DFT results

When Pb4SSe2Te in #12 is calculated with MACE-MPA-0 (machine-learned potential), the unit-cell volume (16 atoms) is 492.0 Å³.
When ZrHfN2 in #166 is calculated with r2SCAN, the unit-cell volume (hexagonal axes, 12 atoms) is 142.0 Å³ and the volume per atom is 11.83 Å³.
When TaDySrBaO6 in #216 is calculated with PBE, the unit-cell volume is 611.8 Å³ and the number of formula units Z is 4.
We ran r2SCAN on Ca2AuN in Cmcm and found that its unit-cell volume is 314.7 Å³ and its number of formula units Z is 4.
When Mo3V in #123 is calculated with MS2, the unit-cell volume is 59.74 Å³ and the number of formula units Z is 1.
We ran PET-OMat-S (machine-learned potential) on Fe4USi4 in #87 (remark: not the ground state) and found that its unit-cell volume (Z = 2) is 247.6 Å³.
When AgBa6P2 in #162 is calculated with r2SCAN, the unit-cell volume is 438.8 Å³ and the number of atoms in the cell is 9.
We ran AM05 on Al3Ru2 in #139 and found that its unit-cell volume (10 atoms) is 134.4 Å³ and its volume per atom is 13.44 Å³.
When AlAsO4 in #82 is calculated with PET-OMat-S+D3(BJ) (machine-learned potential), the unit-cell volume (12 atoms) is 193.2 Å³.
When Ru6ZrSi6 in #191 is calculated with MACE-MPA-0 (machine-learned potential), the unit-cell volume is 187.5 Å³ and the number of formula units Z is 1.
When hexagonal GaTe is calculated with r²SCAN+rVV10, the unit-cell volume (Z = 4) is 243.4 Å³.
When InCuNiZr in #216 is calculated with HSEsol, the unit-cell volume is 246.0 Å³ and the number of atoms in the cell is 16.
We ran PET-MAD-S 1.6 (machine-learned potential) on Ga3In2NAs4 in #160 and found that its unit-cell volume (hexagonal axes) is 668.8 Å³ and its number of formula units Z is 3.
We ran r2SCAN on Sn3CdSe4 in #166 and found that its unit-cell volume (hexagonal axes, Z = 3) is 629.4 Å³.
We ran PBEsol on NbTaBa2O6 in #225 and found that its unit-cell volume is 542.7 Å³ and its number of atoms in the cell is 40.
We ran PBEsol on Sn2ZrSr3O9 in #65 and found that its unit-cell volume is 409.7 Å³ and its number of atoms in the cell is 30.
We ran PW91 on VTa in #221 and found that its unit-cell volume is 31.89 Å³ and its number of formula units Z is 1.
We ran PBEsol on GaIn3Sb2As2 in #38 and found that its unit-cell volume (16 atoms) is 504.4 Å³ and its volume per atom is 31.52 Å³.
When GaHf3C2 in #194 is calculated with r2SCAN, the unit-cell volume (12 atoms) is 180.0 Å³.
When AgAs2Se2Br2 in #12 is calculated with r²SCAN+rVV10, the unit-cell volume (Z = 2) is 343.3 Å³.
We ran SOGGA on Pd3CoMn2 in #65 and found that its unit-cell volume (Z = 2) is 161.6 Å³ and its volume per atom is 13.47 Å³.
We ran PBE on ZrHfS4 in #115 and found that its unit-cell volume is 124.3 Å³ and its number of formula units Z is 1.
When Sc3SiO in #221 is calculated with PBEsol, the unit-cell volume (Z = 1) is 77.65 Å³ and the volume per atom is 15.53 Å³.
When Zn3GaN3 in Cmc21 is calculated with r2SCAN, the unit-cell volume (Z = 8) is 645.1 Å³.